Simulation summary

Q: What does HSE give for WCo3CuAl3 (P4mm) (remark: another spin order may be lower)?
A: The total magnetic moment is 5.54 μB/formula unit.

Q: What does r2SCAN+rVV10 give for Ga3Se4 (P-43m)?
A: The total magnetic moment is 0.00 μB/formula unit.